{"formula": "RbKHg2BiSb", "sg": "No. 156", "xc": "r²SCAN+rVV10", "E_form [eV atom⁻¹]": -0.41}
{"formula": "SrCaAuAl", "sg": "Amm2", "xc": "r2SCAN", "E_form [eV atom⁻¹]": -0.51}
{"formula": "Fe3IrN", "sg": "Pm-3m", "xc": "HSE06", "remark": "doubtful: it includes the strain energy of another functional's geometry", "E_form [eV atom⁻¹]": 0.00}
{"formula": "RhCuGa4", "sg": "No. 141", "xc": "r2SCAN", "E_form [eV atom⁻¹]": -0.30}